Simulation summary

When In4GaAlAs6 in P3m1 is calculated with DFT-LDA, the unit cell volume (Z = 1) is 308.8 Å³ and the volume per atom is 25.74 Å³.
We ran MS-B86bl on CdPdAu6 in I4/mmm, No. 139 and found that its unit cell volume (Z = 2) is 272.6 Å³ and its volume per atom is 17.04 Å³.
We ran HSEsol on wolframite NiWO4 and found that its unit cell volume (12 atoms) is 124.4 Å³.
When CoPd7 in Fm-3m, No. 225 is calculated with TM, the unit cell volume is 458.6 Å³ and the number of atoms in the cell is 32.